NbN2F4 in P-1
functional: HSE06+D3(BJ)
volume of the unit cell (Z = 1): 120.1 Å³

Mg7CdO8 in P2/m
functional: GGA-PBE
volume of the unit cell: 162.2 Å³
number of formula units Z: 1
volume per atom: 10.14 Å³

VCuSi in Pnma
functional: r²SCAN
volume of the unit cell (12 atoms): 152.0 Å³
volume per atom: 12.67 Å³

Y2C in R-3m
functional: vdW-DF3-opt2
volume of the unit cell (hexagonal axes, Z = 3): 201.7 Å³

GeSSe in P3m1
functional: rev-vdW-DF2
volume of the unit cell: 128.2 Å³
number of formula units Z: 2

Li2ScHfPd2In2 in P-4m2
functional: r²SCAN
volume of the unit cell: 137.7 Å³
number of formula units Z: 1

Sr3Zn3Ga2 in Cmcm
functional: r²SCAN
volume of the unit cell: 813.1 Å³
number of atoms in the cell: 32

FeSi in P6/mmm
functional: GGA-PBE
volume of the unit cell: 78.06 Å³
number of formula units Z: 3

Ta2Nb2AuC3 in P63/mmc
functional: r²SCAN
volume of the unit cell: 208.6 Å³
number of formula units Z: 2
volume per atom: 13.04 Å³

MgTa2O6 in P42/mnm
functional: GGA-PBEsol
volume of the unit cell (18 atoms): 205.0 Å³

K2Hg2Br5 in C2/m
functional: r2SCAN+rVV10
volume of the unit cell: 602.5 Å³
number of atoms in the cell: 18
volume per atom: 33.47 Å³

Sr2SiO4 in Fddd
functional: GGA-PBEsol
volume of the unit cell: 839.9 Å³
number of formula units Z: 8
volume per atom: 15.00 Å³

Cd2HgS3 in P63mc
functional: PET-MAD-S 1.6 (machine-learned potential)
volume of the unit cell: 307.6 Å³
number of atoms in the cell: 12

orthorhombic CoTe2 in Pnnm
functional: r2SCAN+rVV10
volume of the unit cell: 132.0 Å³
number of formula units Z: 2

SrZrPb2O7 in C2
functional: GGA-PBEsol
volume of the unit cell: 306.4 Å³
number of atoms in the cell: 22

Ca2ScTaO6 in I4/m
functional: GGA-PBEsol
volume of the unit cell: 243.9 Å³
number of formula units Z: 2

Mg2Bi in Fm-3m
functional: GGA-PBE
volume of the unit cell: 363.3 Å³
number of formula units Z: 4
volume per atom: 30.27 Å³

TiPtSn in P63/mmc
functional: PET-MAD-S 1.6 (machine-learned potential)
volume of the unit cell: 104.6 Å³
number of formula units Z: 2
volume per atom: 17.44 Å³

TiNbSbO6 in P21/c
functional: r²SCAN
volume of the unit cell: 436.7 Å³
number of formula units Z: 4

EuNi3Al9 in R32
functional: PBE+U
volume of the unit cell (hexagonal axes, 78 atoms): 1296 Å³

Sr4BiSb in Cmcm
functional: MACE-MPA-0 (machine-learned potential)
volume of the unit cell (24 atoms): 928.2 Å³

MnPdF4 in Pmmm
functional: r2SCAN+U
volume of the unit cell: 163.3 Å³
number of formula units Z: 2
volume per atom: 13.61 Å³

ErZrSbO5 in P21/c
functional: r2SCAN+rVV10
volume of the unit cell: 867.8 Å³
number of atoms in the cell: 64

Y2Ti2O5S2 in I4/mmm
functional: r²SCAN
volume of the unit cell: 326.3 Å³
number of formula units Z: 2